DFT results

Formula, Space group, Functional, Result
cubic CdIn3Sb4, P-43m, PBEsol, net magnetic moment 0.0 μB/atom
rhombohedral ordered Sc0.5In0.25Al0.25N, R3m, PBEsol, elastic Debye temperature 738.4 K